Simulation summary

Zr$_{3}$VFe$_{4}$ (P4/mmm, #123) was studied in r2SCAN meta-GGA, where its normalized volume derivative of the magnetic moment, (V/M)(dM/dV) equals 2.44 and its bulk modulus equals 104 GPa.
An yttrium vacancy defect in Y$_{3}$IrO$_{6}$ (R$\bar{3}$, #148) was studied in r²SCAN with HSE06 band edges (remark: further charges may be stable), where its (-1/-2) charge transition level above the VBM equals 1.31 eV, its (-1/-2) charge transition level below the CBM equals 2.54 eV, its (-2/-3) charge transition level above the VBM equals 1.75 eV and its (-2/-3) charge transition level below the CBM equals 2.10 eV.
Within PBEsol+D3(BJ), SrTl$_{2}$P$_{2}$ (P6$_{3}$/mmc, #194) is found to have a volume per atom of 26.4 Å3/atom.
Within r²SCAN+rVV10 with HSE06 band edges, As vacancy in wurtzite InAs (P63mc) is found to have a (+1/0) charge transition level above the VBM of 0.46 eV and a (+1/0) charge transition level below the CBM of 0.00 eV.
C$_{20}$H$_{16}$N$_{4}$O$_{16}$Pr$_{2}$ (P$\bar{1}$, #2) was studied in r²SCAN+rVV10, where its electron effective mass m* equals 7.20 m_e.
Within r2SCAN meta-GGA, Y3RhIn5 (P-62m) is found to have a ρλ along the worst axis of 30.3 ×10⁻¹⁶ Ω m².
Within MACE-MPA-0 (machine-learned potential), Ga$_{3}$Al$_{2}$P$_{3}$As$_{2}$ (Imm2, #44) is found to have a volume per atom of 21.8 Å3/atom.
LaPdAl$_{4}$Ge$_{2}$ (R$\bar{3}$m, #166) was studied in r2SCAN meta-GGA, where its K$_{0}$ equals 88 GPa.
Within r²SCAN+rVV10, C$_{21}$H$_{15}$FO (C2, #5) is found to have a Bader partial charge averaged over C sites of 0.02 e, a Bader partial charge averaged over H sites of 0.10 e, a Bader partial charge averaged over O sites of -1.18 e and a Bader partial charge averaged over F sites of -0.69 e.
An oxygen vacancy defect in Ge(SO$_{3}$)$_{2}$ (P2$_{1}$/c, #14) (4e Wyckoff site, (x, y, z) = (0.28, 0.17, 0.97)) was studied in r²SCAN with HSE06 band edges, where its 0–0 transition energy for electron capture starting from charge state +1 equals 2.82 eV, its reorganisation energy λ for electron capture by a centre of charge +1 equals 1.35 eV, its mean phonon energy ħω for electron capture at q = +1 equals 69 meV, its classical barrier height E$_{b}$ for radiationless electron capture at defect charge +1 equals 0.40 eV, its emission peak energy for radiative electron capture in charge state +1 equals 1.47 eV and its luminescence band width at 300 K for capture of an electron by the defect with charge +1 equals 0.77 eV.
Within r2SCAN meta-GGA, LaCu4In8 (I4/mmm) is found to have an ε$_{2}$^inter(3 eV) of 12 and an ε$_{2}$^inter(5 eV) of 4.7.
Fe$_{2}$TiSi (Fm$\bar{3}$m, #225) (T = 600 K) was studied in r2SCAN meta-GGA, where its wavenumber below which modes carry 50% of the heat in a polycrystal with 100 nm grains equals 224 1/cm and its wavenumber below which modes carry 90% of the heat in a polycrystal with 100 nm grains equals 316 1/cm.
TiNbRu$_{2}$ (P4/mmm, #123) was studied in GGA-PBEsol, where its K$_{0}$ equals 246 GPa.
Within MACE-MPA-0 (machine-learned potential), Y3Au2Ga (P4/mmm) (+0.75% uniaxial strain along [100]) is found to have a volume per atom of 23.4 Å3/atom.
MnNiTe2O8 (P-3m1) was studied in MS2, where its net magnetic moment μ equals 0.25 μ_B/atom.
Within r²SCAN+rVV10, In$_{4}$GaBi$_{2}$ (Cmmm, #65) is found to have an ε$_{2}$^inter(3 eV) of 13 and an ε$_{2}$^inter(5 eV) of 2.5.
Ag$_{4}$ZnGa$_{7}$ (P$\bar{3}$m1, #164) was studied in r2SCAN meta-GGA, where its Bader partial charge averaged over Ag sites equals -0.17 e, its Bader partial charge averaged over Zn sites equals 0.06 e and its Bader partial charge averaged over Ga sites equals 0.09 e.
Within r2SCAN meta-GGA, CoNiGeSi (Pm, #6) (biaxially strained by -1% in the (001) plane) is found to have a volume per atom of 12.2 Å3/atom.
Within r2SCAN meta-GGA, V$_{2}$CrFe (P4/mmm, #123) is found to have a V 3d partial density of states at the Fermi level per eV per V atom of 0.62, a Cr 3d partial density of states at the Fermi level per eV per Cr atom of 0.24 and a Fe 3d partial density of states at the Fermi level per eV per Fe atom of 0.38.
Within r2SCAN meta-GGA, PdCu$_{5}$Zn$_{6}$ (Cmmm, #65) is found to have a Fermi-level density of states of 0.26 per eV per atom.
Ca2CdTeO6 (P21/c) was studied in r2SCAN meta-GGA, where its C46 equals -1.6 GPa.
Within HSE06 hybrid DFT, Ag8Hg3Sn4TaSe16 (P1) is found to have a calculated direct gap E$_{g}$^dir of 0.47 eV.
BiTeCl (P6$_{3}$mc, #186) (T = 600 K) was studied in r²SCAN+rVV10, where its median phonon mean free path for heat conduction equals 11 nm, its median heat-carrier speed equals 1.4 km/s and its median phonon lifetime (heat-carrying modes) equals 8.5 ps.
amorphous HfO$_{2}$–Lu$_{2}$O$_{3}$–SiO$_{2}$ (64.3 mol% HfO$_{2}$, 19 mol% Lu$_{2}$O$_{3}$, 16.7 mol% SiO$_{2}$) was studied in r2SCAN meta-GGA (remark: a learned potential made the glass), where its static k value equals 15.8.